First-principles data

- BiPbTe4 in R-3m, temperature: 600, bands: hse06, carriers: holes, doping: 19: phonons at Γ and the response to a field (r2SCAN+rVV10) effective polar optical phonon energy ħω_po 15 meV
- silicon phosphide in I4/m, temperature: 300, carriers: holes, doping: 19: DFT-r2SCAN effective polar optical phonon energy ħω_po 48 meV, P-wave modulus (AMSET input) 89 GPa